First-principles data

crystal, symmetry, functional, cohesive energy from auxiliary-field quantum Monte Carlo [eV per atom], correlation fraction of the cohesive energy (E_coh^corr/E_coh) [%]
tetragonal Zn2GaAsN4, I-42m, AFQMC on cohesion (with the RPA's size correction), 3.78, 56